r2SCAN+rVV10 predicts that BaCu<sub>2</sub>O<sub>2</sub> (I4<sub>1</sub>/amd, #141) has a conventional cell volume (20 atoms) of 324.0 Å³ and a volume per atom of 16.20 Å³.

PET-OMAD-S (machine-learned potential) gives La<sub>3</sub>AuZn<sub>2</sub> (P4/mmm, #123) (remark: doubtful: it relaxed to a cell whose proportions differ from the given one's by over 8%) a unit cell volume (Z = 1) of 150.5 Å³ and a volume per atom of 25.09 Å³.

GFN1-xTB (tight binding) gives Si<sub>3</sub>Ge (P-4m2, #115) a unit-cell volume of 90.24 Å³ and a number of formula units Z of 1.

HSE06+D3 gives Pb<sub>3</sub>(AsO<sub>4</sub>)Br<sub>3</sub> (R3m, #160) a cell volume (hexagonal axes) of 840.5 Å³ and a number of atoms in the cell of 33.